Tl2CdF4 in I4/mmm was studied in HSE, where its cell volume (14 atoms) equals 275.8 Å³ and its volume per atom equals 19.70 Å³.